DFT results

[r²SCAN] BaNiAs in P-6m2: cell volume per atom = 23.9 Å3/atom
[MS-B86bl] InAl4SbAs4 in Imm2: cell volume per atom = 25.7 Å3/atom